Compound & Symmetry & Functional & Result \\
\hline
matlockite-type ClOTb & - & r2SCAN & r.m.s. amplitude of thermal vibration of Tb along the c-axis at T = 298 K 0.081 Å; rms thermal displacement of Tb atoms normal to the c axis at 298 K 0.069 Å; r.m.s. amplitude of thermal vibration of O along the c-axis at T = 298 K 0.093 Å; rms thermal displacement of O atoms normal to the c axis at 298 K 0.070 Å; r.m.s. amplitude of thermal vibration of Cl along the c-axis at T = 298 K 0.098 Å; rms thermal displacement of Cl atoms normal to the c axis at 298 K 0.113 Å \\
Ag$_3$CsPr$_2$Te$_5$ & Cmcm, no. 63 & r2SCAN+rVV10 & rms displacement u$_{rms}$ of Cs along [100] at T = 298 K 0.145 Å; Cs rms displacement from equilibrium along b, ⟨u_b²⟩^(1/2), at 298 K 0.141 Å; r.m.s. amplitude of thermal vibration of Cs along the c-axis at T = 298 K 0.134 Å; rms displacement u$_{rms}$ of Ag along [100] at T = 298 K 0.139 Å; Ag rms displacement from equilibrium along b, ⟨u_b²⟩^(1/2), at 298 K 0.150 Å; r.m.s. amplitude of thermal vibration of Ag along the c-axis at T = 298 K 0.157 Å \\
Ca$_4$N$_2$S & Cmcm, no. 63 & r2SCAN & rms displacement u$_{rms}$ of Ca along [100] at T = 298 K 0.089 Å; Ca rms displacement from equilibrium along b, ⟨u_b²⟩^(1/2), at 298 K 0.087 Å; r.m.s. amplitude of thermal vibration of Ca along the c-axis at T = 298 K 0.087 Å; rms displacement u$_{rms}$ of N along [100] at T = 298 K 0.096 Å; N rms displacement from equilibrium along b, ⟨u_b²⟩^(1/2), at 298 K 0.090 Å; r.m.s. amplitude of thermal vibration of N along the c-axis at T = 298 K 0.092 Å \\
GeMg$_2$N$_4$Si & Pmn2$_1$, no. 31 & r2SCAN & rms displacement u$_{rms}$ of Si along [100] at T = 298 K 0.055 Å; Si rms displacement from equilibrium along b, ⟨u_b²⟩^(1/2), at 298 K 0.054 Å; r.m.s. amplitude of thermal vibration of Si along the c-axis at T = 298 K 0.054 Å; rms displacement u$_{rms}$ of N along [100] at T = 298 K 0.064 Å; N rms displacement from equilibrium along b, ⟨u_b²⟩^(1/2), at 298 K 0.061 Å; r.m.s. amplitude of thermal vibration of N along the c-axis at T = 298 K 0.064 Å \\